DFT results

- orthorhombic potassium trisulfide (110) on top of trigonal Hf₂N₂S(0001): r2SCAN+rVV10 work of separation 0.54 J/m², shortest distance across 2.61 Å, interface dipole -1.61 eV
- Br₅MnRb₂ (I4mm): r2SCAN+U+rVV10 energy above hull 45 meV/atom, density 3.74 g/cm³
- In₅Rh (I4/mcm): r2SCAN mean Bader basin volume (Rh) 20.7 Å³, mean Bader basin volume (In) 22.9 Å³
- PSe₃Zr₃ (P2₁/m): r2SCAN interband ε2 (3 eV) 6.8, interband ε2 (5 eV) 9.5
- CuNb₄Se₆Te₂ (C2/m): r2SCAN+rVV10 nearest neighbours (Cu–Se) 2.53 Å, nearest neighbours (Nb–Se) 2.58 Å, nearest neighbours (Nb–Te) 2.77 Å
- V4CuGa (Cmmm): MACE-MPA-0 (machine-learned potential) energy of formation -0.04 eV per atom
- Ag₃P₇Sn (P2₁/m), n-type conduction: HSE06 + spin-orbit coupling Seebeck coefficient at 900 K (doping 1e+18 per cm³) -617 μV/K, Seebeck coefficient at 900 K (doping 1e+19 per cm³) -446 μV/K, Seebeck coefficient at 900 K (doping 1e+20 per cm³) -255 μV/K, Seebeck coefficient at 900 K (doping 1e+21 per cm³) -91 μV/K
- AgAuP₂Rb₄ (C2/m): HSE06 computed band gap 1.61 eV
- Cu₂MgZr (P6₃/mmc): r2SCAN states at the Fermi level per eV per atom of its element (Zr 4d) 1.21, states at the Fermi level per eV per atom of its element (Cu 3d) 0.12
- MnSi₂Ti (Pbam): r2SCAN bulk modulus 156 GPa
- Ca₂RuZn₃ (R3̄m): r2SCAN daylight through a 10 nm film 22 %, width of hyperbolic range 0.00 eV, mean interband ε2 from 800 to 2500 nm 33
- AlAs₃In₄Sb₂ (Imm2): HSE06 energy of formation -0.31 eV per atom
- C₃GeSi₃Sn₅ (Cm), +2% biaxial strain parallel to (010): r2SCAN lattice constant a 6.805 Å, lattice constant b 11.44 Å, lattice constant c 6.906 Å, density 5.142 g/cm³, mean distance to the nearest neighbour 2.248 Å, shortest distance from Si to its first shell of neighbours 2.344 Å
- SSc₂Te (P6₃/mmc): HSE06 elastic constant C33 164.1 GPa, elastic constant C44 74.05 GPa, Poisson's ratio (Hill average) 0.261, longitudinal speed of sound in a polycrystal 5.595 km/s, transverse speed of sound in a polycrystal 3.180 km/s, elastic Debye temperature 383.1 K
- Al₁₄O₃₃Sr₁₂ (I4̄): r2SCAN+rVV10 density 3.51 g/cm³, energy above competing phases 27 meV/atom, cohesive energy 6.17 eV/atom
- B₇WY₃ (Cmcm), p-type conduction: r2SCAN + spin-orbit coupling (remark: The undoped crystal's own electrons and holes change the coefficient by 10 μV/K or more up to 10²¹ per cm³ at 300 K, up to 10²¹ at 600 K and up to 10²¹ at 900 K, and the second set's often at heavier doping and lower temperature too. Those values, of which some even have their sign reversed, hang on the overlap, and on giving electrons and holes the same relaxation time. r2SCAN can close a real gap. HSE06 gives these bands no gap) Seebeck coefficient at 600 K (doping 1e+18 per cm³) -7 μV/K, Seebeck coefficient at 600 K (doping 1e+19 per cm³) -6 μV/K, Seebeck coefficient at 600 K (doping 1e+20 per cm³) -1 μV/K, Seebeck coefficient at 600 K (doping 1e+21 per cm³) 39 μV/K
- (100) NbSbSi surface (P4/nmm), terminated by a half layer of NbSbSi, with NbSbSi beneath: r2SCAN surface energy 1.76 J/m²
- RuZn₃ (Pm3̄m): r2SCAN field gradient Vzz (Ru) 0.00 ×10²¹ V/m², field gradient Vzz (Zn) 6.36 ×10²¹ V/m², field gradient's asymmetry (Zn) 0.00, quadrupole coupling size (Zn) 18.8 MHz, highest NQR line (Zn) 5.63 MHz
- Rb4IrO5 (I4): r2SCAN mean electron mass 2.90 electron masses
- CoPt₂Zr₅ (Pbam): r2SCAN absorption of a small sphere in water (400 to 700 nm) 15 μm²/μm³, absorption of a small sphere in water (700 to 1350 nm) 4.4 μm²/μm³
- AsInSeZn (Pmn2₁): r2SCAN bulk modulus 59 GPa
- Ba₄Sb₄Ti (P4₂/nmc), substitutional chromium impurity at the titanium site (Cr_{Ti}), defect formation energy minimized over growth conditions: r2SCAN+rVV10 with HSE06 band edges (remark: further charges may be stable) formation energy with Fermi level in mid gap 0.96 eV
- Sc3In (Pm-3m), dilute Sn solute: r2SCAN (remark: it replaces In) heat of solution at saturation 0.02 eV, change of volume -0.8 Å³ per solute atom
- BaH₄Na₂ (Cmcm): r2SCAN+rVV10 mean electron mass 0.81 electron masses